Calculated properties

V3Pd/AlSb(001) was studied in r2SCAN with HSE06 band edges (remark: this method failed its lab check), where its electron barrier height equals 0.94 eV and its hole barrier height equals 0.63 eV.

Within DFT (PBEsol), the (11-22) surface of Hf5Ge3 (P63/mcm) is found to have a workfunction of 3.90 eV.

Within r2SCAN+rVV10, monoclinic Ag2SiS3(001) on cubic CaS(100) is found to have a work of separation W_sep of 0.612 J/m^2, a shortest film–substrate distance of 2.47 Å and an interface dipole of 1.36 eV.

Within DFT (r2SCAN), the (101) surface of Ga3MgSr (I-4m2, tetragonal) (top layer a half layer of Sr, then Mg and, on the other side, top layer a half layer of Sr, then Ga) is found to have a surface energy averaged over both terminations of 0.94 J/m^2 and an isotropic part of the mean tensile surface stress of 1.0 N/m.

Mg4La2Ca3 (P-3m1, trigonal) was studied in DFT (r2SCAN), where its La 5d orbital occupancy per atom equals 3.1, its occupied La 5d band centre relative to EF equals -1.00 eV, its La 4f orbital occupancy per atom equals 0.1 and its occupied La 4f band centre relative to EF equals -0.48 eV.

GaPbIO6 (P312, trigonal) was studied in r2SCAN with spin–orbit coupling, where its valence-band spin splitting Δv equals 2 meV, its CB spin splitting equals 8 meV and its conduction-band spin-splitting coefficient α equals 0.28 eV Å.

Nd2MgRuO6 (P21/c) was studied in r2SCAN and HSE06, where its static dielectric constant κ equals 17.1.

Cu2YGeSi (I4mm, tetragonal) was studied in hybrid DFT (HSE06), where its bulk modulus B0 equals 110 GPa.

Within r2SCAN+rVV10, Pb6S5 (C2/m, monoclinic) is found to have a Pb 6s orbital occupancy per atom of 1.9, an occupied Pb 6s band centre relative to EF of -8.28 eV, a Pb 6p orbital occupancy per atom of 1.6, a S 3p orbital occupancy per atom of 4.6 and an occupied S 3p band centre relative to EF of -3.58 eV.

Within DFT (r2SCAN), Ca3Pt2Ga3 (Cmcm) is found to have a Re(ε) at 633 nm of -3.3 and an imaginary part of the dielectric function at 633 nm of 11.

Within r2SCAN+rVV10, AgC3N2H6S (P-1) is found to have a B/G ratio of 2.31, a compressional wave velocity of 3.31 km/s, a shear wave velocity of 1.73 km/s, a mean sound velocity vm of 1.94 km/s, a ΘD of 263 K and a lower limit of lattice thermal conductivity of 0.78 W m-1 K-1.

Within DFT (r2SCAN), BiCaSbO6 (P-31c, trigonal) is found to have an O c-axis RMS displacement at 298 K of 0.092 Å and a root mean square atomic displacement (O, ⊥ c, 298 K) of 0.086 Å.

Within DFT (r2SCAN), Pd6Fe2Mn (C2/m, monoclinic) is found to have a mean Bader effective charge QB of Mn of 0.87 e, a mean Bader effective charge QB of Fe of 0.75 e and a mean Bader effective charge QB of Pd of -0.40 e.

P-type transport in BaAs2P (C2/m, monoclinic) was studied in HSE06 with spin–orbit coupling, where its thermopower S with 1e+18 carriers/cm³ at 300 K equals 475 uV/K, its thermopower S with 1e+19 carriers/cm³ at 300 K equals 278 uV/K, its thermopower S with 1e+20 carriers/cm³ at 300 K equals 100 uV/K and its thermopower S with 1e+21 carriers/cm³ at 300 K equals 46 uV/K.

orthoferrite ytterbium ferrite (Pnma, orthorhombic) was studied in r2SCAN+U, where its calculated density equals 8.33 g/cm^3. Experimentally, YbFeO3 (Pnma) has a density of 8.353 g/cm³ (single crystal, X-ray density, X-ray diffraction).

Within r2SCAN+rVV10, monoclinic MgMoO4(110) on tetragonal LaOF(100) is found to have a work of separation W_sep of 0.751 J/m^2, a shortest film–substrate distance of 1.96 Å and an interface dipole of 1.29 eV.